Computed values

According to r2SCAN, Mn3Zn7 [C2/m] has a ΔE_hull of 19 meV per atom, a crystal binding energy relative to isolated atoms of 2.08 eV/atom, a density of states at the Fermi energy of 0.40 per eV per atom, an unrenormalised electronic heat capacity coefficient of 9.4 mJ/(mol K²) and a theoretical density of 7.39 g/cc.